compound & space group & system & theory & remark & result \\
\hline
SrSiO3 & P-1 & holes & HSE06 + SOC & - & maximum PF/τ at 300 K 10 ×10¹⁰ W/(m K² s); maximum PF/τ at 600 K 9.8 ×10¹⁰ W/(m K² s); maximum PF/τ at 900 K 8.4 ×10¹⁰ W/(m K² s) \\
Ag₂BeSiTe₄ & I4̄, tetragonal & conduction electrons & HSE06 + SOC & - & maximum PF/τ at 600 K with a Seebeck coefficient of at least 100 μV/K in magnitude 16 ×10¹⁰ W/(m K² s) \\
CuAu-type copper indium ditelluride & - & positive charge carriers (holes) & r2SCAN + SOC & The undoped crystal's own electrons and holes change the coefficient by 10 μV/K or more up to 10¹⁸ per cm³ at 300 K, up to 10¹⁹ at 600 K and up to 10²⁰ at 900 K, and the second set's often at heavier doping and lower temperature too. Those values, of which some even have their sign reversed, hang on the gap, and on giving electrons and holes the same relaxation time. r2SCAN usually makes a gap too narrow. HSE06 gives these bands a gap of 0.63 eV & maximum PF/τ at 300 K 5.0 ×10¹⁰ W/(m K² s); maximum PF/τ at 600 K 17 ×10¹⁰ W/(m K² s); maximum PF/τ at 900 K 37 ×10¹⁰ W/(m K² s) \\
Ba₂O₂₁Ta₆Te₂ & C2/m, monoclinic & conduction electrons & r2SCAN + SOC & - & maximum PF/τ at 300 K 16 ×10¹⁰ W/(m K² s); maximum PF/τ at 600 K 36 ×10¹⁰ W/(m K² s); maximum PF/τ at 900 K 50 ×10¹⁰ W/(m K² s) \\
BaZnS2 & Pnma & electrons & r2SCAN + SOC & - & maximum PF/τ at 300 K 3.4 ×10¹⁰ W/(m K² s); maximum PF/τ at 600 K 13 ×10¹⁰ W/(m K² s); maximum PF/τ at 900 K 25 ×10¹⁰ W/(m K² s) \\
Mg2SeS & I-42d & holes & r2SCAN + SOC & - & maximum PF/τ at 300 K 16 ×10¹⁰ W/(m K² s); maximum PF/τ at 600 K 32 ×10¹⁰ W/(m K² s); maximum PF/τ at 900 K 42 ×10¹⁰ W/(m K² s) \\
Ba₂SnTe₃ & C2/c, monoclinic & positive charge carriers (holes) & r2SCAN + SOC & - & maximum PF/τ at 300 K 18 ×10¹⁰ W/(m K² s); maximum PF/τ at 600 K 21 ×10¹⁰ W/(m K² s); maximum PF/τ at 900 K 19 ×10¹⁰ W/(m K² s) \\
ThOS (thorium oxide sulfide) & P4/nmm, tetragonal & positive charge carriers (holes) & HSE06 + SOC & - & maximum PF/τ at 300 K 6.4 ×10¹⁰ W/(m K² s); maximum PF/τ at 600 K 16 ×10¹⁰ W/(m K² s); maximum PF/τ at 900 K 28 ×10¹⁰ W/(m K² s) \\
SrAl4Sb2O12 & I4/m & electrons & HSE06 + SOC & - & maximum PF/τ at 300 K 2.7 ×10¹⁰ W/(m K² s); maximum PF/τ at 600 K 7.3 ×10¹⁰ W/(m K² s); maximum PF/τ at 900 K 13 ×10¹⁰ W/(m K² s) \\
ZnZrO3 & R-3c & electrons & r2SCAN + SOC & - & maximum PF/τ at 300 K with a Seebeck coefficient of at least 100 μV/K in magnitude 3.0 ×10¹⁰ W/(m K² s); maximum PF/τ at 600 K with a Seebeck coefficient of at least 100 μV/K in magnitude 8.1 ×10¹⁰ W/(m K² s) \\
BiFS & Pnma, orthorhombic & positive charge carriers (holes) & HSE06 + SOC & - & maximum PF/τ at 300 K 35 ×10¹⁰ W/(m K² s); maximum PF/τ at 600 K 59 ×10¹⁰ W/(m K² s); maximum PF/τ at 900 K 70 ×10¹⁰ W/(m K² s) \\
fresnoite (Ba₂O₈Si₂Ti) & - & positive charge carriers (holes) & r2SCAN + SOC & - & maximum PF/τ at 300 K 18 ×10¹⁰ W/(m K² s); maximum PF/τ at 600 K 20 ×10¹⁰ W/(m K² s); maximum PF/τ at 900 K 20 ×10¹⁰ W/(m K² s) \\
Mg₂OS & Pmmn, orthorhombic & conduction electrons & HSE06 + SOC & - & maximum PF/τ at 300 K 5.8 ×10¹⁰ W/(m K² s); maximum PF/τ at 600 K 17 ×10¹⁰ W/(m K² s); maximum PF/τ at 900 K 35 ×10¹⁰ W/(m K² s) \\
SSe₇Zn₈ & F4̄3m, cubic & positive charge carriers (holes) & r2SCAN + SOC & - & maximum PF/τ at 300 K with a Seebeck coefficient of at least 100 μV/K in magnitude 6.9 ×10¹⁰ W/(m K² s); maximum PF/τ at 600 K with a Seebeck coefficient of at least 100 μV/K in magnitude 25 ×10¹⁰ W/(m K² s) \\
Ca₆SSe₅ & C2/m, monoclinic & conduction electrons & HSE06 + SOC & - & maximum PF/τ at 300 K 10 ×10¹⁰ W/(m K² s); maximum PF/τ at 600 K 29 ×10¹⁰ W/(m K² s); maximum PF/τ at 900 K 50 ×10¹⁰ W/(m K² s) \\
K₂O₁₂P₄Pb & I4̄, tetragonal & conduction electrons & r2SCAN + SOC & - & maximum PF/τ at 300 K 4.5 ×10¹⁰ W/(m K² s); maximum PF/τ at 600 K 7.1 ×10¹⁰ W/(m K² s); maximum PF/τ at 900 K 7.2 ×10¹⁰ W/(m K² s) \\
Se₅Sr₆Te & C2/m, monoclinic & positive charge carriers (holes) & HSE06 + SOC & - & maximum PF/τ at 300 K 6.1 ×10¹⁰ W/(m K² s); maximum PF/τ at 600 K 16 ×10¹⁰ W/(m K² s); maximum PF/τ at 900 K 24 ×10¹⁰ W/(m K² s) \\
As₄HfNi₂Pd₂TiZr & Pm, monoclinic & conduction electrons & r2SCAN + SOC & The undoped crystal's own electrons and holes change the coefficient by 10 μV/K or more up to 10²⁰ per cm³ at 300 K, up to 10²¹ at 600 K and up to 10²¹ at 900 K, and the second set's often at heavier doping and lower temperature too. Those values hang on the overlap, and on giving electrons and holes the same relaxation time. r2SCAN can close a real gap. HSE06 gives these bands no gap & maximum PF/τ at 300 K 9.3 ×10¹⁰ W/(m K² s); maximum PF/τ at 600 K 11 ×10¹⁰ W/(m K² s); maximum PF/τ at 900 K 6.2 ×10¹⁰ W/(m K² s) \\
wurtzite cadmium monoxide & - & conduction electrons & r2SCAN + SOC & The undoped crystal's own electrons and holes change the coefficient by 10 μV/K or more up to 10¹⁸ per cm³ at 600 K and up to 10¹⁹ at 900 K, and the second set's often at heavier doping and lower temperature too. Those values hang on the gap, and on giving electrons and holes the same relaxation time. r2SCAN usually makes a gap too narrow. HSE06 gives these bands a gap of 1.10 eV & maximum PF/τ at 600 K with a Seebeck coefficient of at least 100 μV/K in magnitude 2.7 ×10¹⁰ W/(m K² s); maximum PF/τ at 900 K with a Seebeck coefficient of at least 100 μV/K in magnitude 5.5 ×10¹⁰ W/(m K² s) \\
half-Heusler IrSbTi & - & positive charge carriers (holes) & r2SCAN + SOC & The undoped crystal's own electrons and holes change the coefficient by 10 μV/K or more up to 10¹⁹ per cm³ at 900 K, and the second set's often at heavier doping and lower temperature too. Those values hang on the gap, and on giving electrons and holes the same relaxation time. HSE06 gives these bands a gap of 1.59 eV & maximum PF/τ at 300 K with a Seebeck coefficient of at least 100 μV/K in magnitude 9.8 ×10¹⁰ W/(m K² s) \\
pyrite-type ruthenium diselenide & - & positive charge carriers (holes) & r2SCAN + SOC & The undoped crystal's own electrons and holes change the coefficient by 10 μV/K or more up to 10¹⁹ per cm³ at 600 K and up to 10²⁰ at 900 K, and the second set's often at heavier doping and lower temperature too. Those values, of which some even have their sign reversed, hang on the gap, and on giving electrons and holes the same relaxation time. r2SCAN usually makes a gap too narrow. HSE06 gives these bands a gap of 1.24 eV & maximum PF/τ at 300 K 34 ×10¹⁰ W/(m K² s); maximum PF/τ at 600 K 53 ×10¹⁰ W/(m K² s); maximum PF/τ at 900 K 58 ×10¹⁰ W/(m K² s) \\
AlGaTe₄Zn & I4̄, tetragonal & conduction electrons & r2SCAN + SOC & - & maximum PF/τ at 300 K with a Seebeck coefficient of at least 100 μV/K in magnitude 2.5 ×10¹⁰ W/(m K² s); maximum PF/τ at 600 K with a Seebeck coefficient of at least 100 μV/K in magnitude 9.4 ×10¹⁰ W/(m K² s); maximum PF/τ at 900 K with a Seebeck coefficient of at least 100 μV/K in magnitude 28 ×10¹⁰ W/(m K² s) \\
SiO₂ (silicon(IV) oxide) & P2₁/c, monoclinic & conduction electrons & r2SCAN + SOC & - & maximum PF/τ at 300 K 3.1 ×10¹⁰ W/(m K² s); maximum PF/τ at 600 K 8.6 ×10¹⁰ W/(m K² s); maximum PF/τ at 900 K 16 ×10¹⁰ W/(m K² s) \\
BiO₄Sc & P2/c, monoclinic & conduction electrons & r2SCAN + SOC & - & maximum PF/τ at 300 K 4.8 ×10¹⁰ W/(m K² s); maximum PF/τ at 600 K 16 ×10¹⁰ W/(m K² s); maximum PF/τ at 900 K 30 ×10¹⁰ W/(m K² s) \\
In₂SeTe₂ & I4₁md, tetragonal & positive charge carriers (holes) & r2SCAN + SOC & - & maximum PF/τ at 300 K with a Seebeck coefficient of at least 100 μV/K in magnitude 8.2 ×10¹⁰ W/(m K² s) \\
Ba₃Lu₄O₉ & R3, rhombohedral & conduction electrons & HSE06 + SOC & - & maximum PF/τ at 300 K with a Seebeck coefficient of at least 100 μV/K in magnitude 2.8 ×10¹⁰ W/(m K² s); maximum PF/τ at 600 K with a Seebeck coefficient of at least 100 μV/K in magnitude 8.7 ×10¹⁰ W/(m K² s) \\
Cd₈SeTe₇ & F4̄3m, cubic & positive charge carriers (holes) & HSE06 + SOC & - & maximum PF/τ at 300 K 5.8 ×10¹⁰ W/(m K² s); maximum PF/τ at 600 K 16 ×10¹⁰ W/(m K² s); maximum PF/τ at 900 K 27 ×10¹⁰ W/(m K² s) \\
TiSn9O20 & C2/m & holes & HSE06 + SOC & - & maximum PF/τ at 300 K 4.7 ×10¹⁰ W/(m K² s); maximum PF/τ at 600 K 11 ×10¹⁰ W/(m K² s); maximum PF/τ at 900 K 14 ×10¹⁰ W/(m K² s) \\
TeO2 & C2/c & holes & r2SCAN + SOC & - & maximum PF/τ at 300 K 6.0 ×10¹⁰ W/(m K² s); maximum PF/τ at 600 K 17 ×10¹⁰ W/(m K² s); maximum PF/τ at 900 K 33 ×10¹⁰ W/(m K² s) \\
BaClO₂Sb & Cmcm, orthorhombic & positive charge carriers (holes) & r2SCAN + SOC & - & maximum PF/τ at 300 K 9.7 ×10¹⁰ W/(m K² s); maximum PF/τ at 600 K 17 ×10¹⁰ W/(m K² s); maximum PF/τ at 900 K 23 ×10¹⁰ W/(m K² s) \\
B1 rubidium hydride & - & positive charge carriers (holes) & HSE06 + SOC & - & maximum PF/τ at 300 K 21 ×10¹⁰ W/(m K² s); maximum PF/τ at 600 K 56 ×10¹⁰ W/(m K² s); maximum PF/τ at 900 K 83 ×10¹⁰ W/(m K² s) \\
half-Heusler HoPtSb & - & positive charge carriers (holes) & r2SCAN + SOC & The undoped crystal's own electrons and holes change the coefficient by 10 μV/K or more up to 10¹⁹ per cm³ at 600 K and up to 10¹⁹ at 900 K, and the second set's often at heavier doping and lower temperature too. Those values hang on the gap, and on giving electrons and holes the same relaxation time. In the DFT code and without spin-orbit coupling, HSE06 gives these bands a gap of 0.74 eV & maximum PF/τ at 300 K 3.6 ×10¹⁰ W/(m K² s); maximum PF/τ at 600 K 11 ×10¹⁰ W/(m K² s); maximum PF/τ at 900 K 25 ×10¹⁰ W/(m K² s) \\